DFT (r2SCAN) run on Co₂GeV (Fm3̄m, No. 225) finished: calculated density = 8.56 g/cc, formation energy ΔEcp relative to the most competing phases = 36 meV/atom, E_coh per atom = 4.73 eV/atom, DOS at EF = 0.72 per eV per atom
DFT-PBEsol run on Hf₃InN₂ (P6₃/mmc, No. 194) finished: calculated density = 12.77 g/cc, formation energy ΔEcp relative to the most competing phases = 28 meV/atom, DOS at EF = 0.45 per eV per atom
r²SCAN+rVV10 run on ordered In₀.₅Ga₀.₅As (Pmc2₁, No. 26) finished: calculated density = 5.51 g/cc, formation energy ΔEcp relative to the most competing phases = 25 meV/atom, E_coh per atom = 3.33 eV/atom
r²SCAN+rVV10 run on amorphous Al90Ti10 oxide (remark: a learned potential made the glass) finished: mass density (ρ) = 3.267 g/cc, Young's modulus (Y) = 158.102 GPa, average number of nearest neighbors per cation = 4.725, average distance between bonded atoms = 1.826 angstrom, formation energy E_f = -3.224 eV/atom